[r²SCAN, intrinsic part, bands filled at 300 K] ScHfNb2C4 [No. 166]: σ_SH (r2SCAN) = -25 ħ/e S/cm, σ_SH (r2SCAN, spin ∥ spin current) = 49 ħ/e S/cm